First-principles data

DFT-r2SCAN predicts that LaMgZn11 (C2/m) has an absolute value of eQV_zz/h at the magnesium nucleus of 3.13 MHz and a highest NQR transition frequency for Mg of 0.930 MHz. DFT-r2SCAN predicts that BaCaAl4O8 (Imm2) has an absolute value of eQV_zz/h at the calcium nucleus of 2.76 MHz, a highest NQR transition frequency for Ca of 0.585 MHz, a Vzz at the Al nucleus of -0.69 ×10²¹ V/m², an Al quadrupolar asymmetry parameter ηQ of 0.54, an absolute value of eQV_zz/h at the aluminum nucleus of 2.45 MHz and a highest NQR transition frequency for Al of 0.700 MHz. DFT-r2SCAN gives MgNiPtGa (I-4m2) an absolute value of eQV_zz/h at the nickel nucleus of 1.57 MHz, a highest NQR transition frequency for Ni of 0.786 MHz, a Vzz at the Ga nucleus of -1.21 ×10²¹ V/m², a Ga quadrupolar asymmetry parameter ηQ of 0.00, an absolute value of eQV_zz/h at the gallium nucleus of 5.00 MHz and a highest NQR transition frequency for Ga of 2.50 MHz. DFT-r2SCAN predicts that rhombohedral ScAuO2 (R-3m) has an absolute value of eQV_zz/h at the oxygen nucleus of 4.69 MHz and a highest NQR transition frequency for O of 1.41 MHz. DFT-r2SCAN predicts that orthorhombic MnZrB4 (Pbam) has an absolute value of eQV_zz/h at the manganese nucleus of 28.6 MHz and a highest NQR transition frequency for Mn of 8.30 MHz. r2SCAN+rVV10 predicts that monoclinic InNa2SbSe4 (P2/m) has an absolute value of eQV_zz/h at the antimony nucleus of 15.4 MHz and a highest NQR transition frequency for Sb of 4.47 MHz. DFT-r2SCAN gives Ta2Nb4Mo (P-1) an absolute value of eQV_zz/h at the molybdenum nucleus of 0.894 MHz and a highest NQR transition frequency for Mo of 0.240 MHz. DFT-r2SCAN gives orthorhombic Sc2OSe2 (Ibam) an absolute value of eQV_zz/h at the oxygen nucleus of 0.561 MHz, a highest NQR transition frequency for O of 0.157 MHz, a Vzz at the Se nucleus of -3.26 ×10²¹ V/m² and a Se quadrupolar asymmetry parameter ηQ of 0.77. DFT-r2SCAN gives Li2Mg2(SO4)3 (Pbcn) an absolute value of eQV_zz/h at the magnesium nucleus of 1.20 MHz and a highest NQR transition frequency for Mg of 0.345 MHz. DFT-r2SCAN gives LiAlSeS (Cc) an absolute value of eQV_zz/h at the sulfur nucleus of 11.1 MHz and a highest NQR transition frequency for S of 6.33 MHz. DFT-r2SCAN predicts that orthorhombic Ag3SrBa (Cmcm) has an absolute value of eQV_zz/h at the strontium nucleus of 2.72 MHz and a highest NQR transition frequency for Sr of 0.427 MHz. DFT-r2SCAN gives tetragonal Pd2RuY3 (P4/mmm) an absolute value of eQV_zz/h at the palladium nucleus of 27.7 MHz and a highest NQR transition frequency for Pd of 8.30 MHz. DFT-r2SCAN gives tetragonal Au4TiHf (P4/mmm) an absolute value of eQV_zz/h at the titanium nucleus of 6.98 MHz and a highest NQR transition frequency for Ti of 1.50 MHz. DFT-r2SCAN predicts that tetragonal Au3MgBa2Ge4 (P-4m2) has an absolute value of eQV_zz/h at the magnesium nucleus of 3.43 MHz and a highest NQR transition frequency for Mg of 1.03 MHz. DFT-r2SCAN predicts that tetragonal TiZr4N5 (I4/m) has an absolute value of eQV_zz/h at the titanium nucleus of 9.03 MHz and a highest NQR transition frequency for Ti of 1.94 MHz. r2SCAN+rVV10 predicts that tetragonal CdCaRb2As2 (P-4m2) has an absolute value of eQV_zz/h at the calcium nucleus of 0.754 MHz, a highest NQR transition frequency for Ca of 0.161 MHz, a Vzz at the Cd nucleus of 4.45 ×10²¹ V/m², a Cd quadrupolar asymmetry parameter ηQ of 0.00, a Vzz at the As nucleus of -17.3 ×10²¹ V/m² and an As quadrupolar asymmetry parameter ηQ of 0.73. DFT-r2SCAN predicts that tetragonal Ga4Zn3Ca2Ge (P-4m2) has an absolute value of eQV_zz/h at the germanium nucleus of 27.9 MHz and a highest NQR transition frequency for Ge of 4.65 MHz. DFT-r2SCAN predicts that cubic NbTiRaNaO6 (F-43m) has an absolute value of eQV_zz/h at the oxygen nucleus of 1.48 MHz and a highest NQR transition frequency for O of 0.443 MHz. DFT-r2SCAN gives monoclinic Mg3SrGeN4 (Cm) an absolute value of eQV_zz/h at the germanium nucleus of 43.3 MHz and a highest NQR transition frequency for Ge of 7.20 MHz. r2SCAN+U predicts that Sr3PbNiO6 (R-3c) has an absolute value of eQV_zz/h at the oxygen nucleus of 4.28 MHz and a highest NQR transition frequency for O of 1.23 MHz. DFT-r2SCAN gives NbCuIn (I4mm) an absolute value of eQV_zz/h at the copper nucleus of 1.87 MHz, a highest NQR transition frequency for Cu of 0.937 MHz, a Vzz at the In nucleus of -6.90 ×10²¹ V/m², an In quadrupolar asymmetry parameter ηQ of 0.00, an absolute value of eQV_zz/h at the indium nucleus of 129 MHz and a highest NQR transition frequency for In of 21.5 MHz. r2SCAN+U gives monoclinic CrNa2F4 (P2_1/c) an absolute value of eQV_zz/h at the chromium nucleus of 11.9 MHz and a highest NQR transition frequency for Cr of 6.08 MHz. r2SCAN+rVV10 predicts that SbCl2F5 (P-1) has an absolute value of eQV_zz/h at the chlorine nucleus of 111 MHz and a highest NQR transition frequency for Cl of 55.3 MHz. r2SCAN+U gives monoclinic ZnCuSrF6 (C2) an absolute value of eQV_zz/h at the copper nucleus of 157 MHz, a highest NQR transition frequency for Cu of 78.6 MHz, a Vzz at the Zn nucleus of -1.66 ×10²¹ V/m², a Zn quadrupolar asymmetry parameter ηQ of 0.74, an absolute value of eQV_zz/h at the zinc nucleus of 4.90 MHz and a highest NQR transition frequency for Zn of 1.35 MHz.